Task: estimate the r2SCAN+rVV10 result for chalcopyrite BeSiP2.
Answer: conventional cell volume 265.6 Å³, number of atoms in the cell 16 and volume per atom 16.60 Å³

Task: estimate the SevenNet-0 (machine-learned potential) result for orthorhombic iridium monosilicide.
Answer: volume of the conventional unit cell (8 atoms) 117.0 Å³